Within r²SCAN, Pb3GeO5 (space group Pmc21) is found to have a density of 8.74 g/cm³, an energy above competing phases of 42 meV/atom and a cohesive energy of 4.38 eV/atom.

Within r²SCAN, WCa2O5 (space group C2, no. 5) is found to have a highest polar longitudinal frequency of 863 cm-1.

Within r²SCAN+rVV10 with HSE06 band edges, P-3m1 Zr5Te6(11-20) on Ibam Ba2ZnAs2(010) (remark: this method failed a lab check: a barrier's change between two metals on one substrate) is found to have an electron barrier of 0.07 eV and a hole barrier of 1.05 eV.

Within r²SCAN+rVV10 with HSE06 band edges, Sb_Se in Ag3SbSe4 (space group Pmn21, no. 31) (Wyck. 4b, frac. coords. 0.25 0.62 0.5) is found to have a transition level above valence band (+1/-1) of 0.36 eV and a transition level below conduction band (+1/-1) of 0.51 eV.